Computed values

Compound & Symmetry & System & Functional & Static frequency of the lowest Γ-point optical phonon at 300 K from SCPH with an r2SCAN-corrected potential [cm^-1] & Anharmonicity score σ^A at 300 K from SCPH using an r2SCAN-corrected MLIP & SCPH volume V at T = 300 K with an interatomic potential corrected to the r2SCAN level [Å³/atom] \\
\hline
BaZn2N2 & I4/mcm & temperature: 300 & self-consistent phonons (a learned potential corrected by r2SCAN, on DFT's structure as the potential relaxed it when warm) & -14 & 0.35 & 17.79 \\